Within HSE, MgCdSb4 (F222) is found to have a calculated E_gap of 1.0 eV.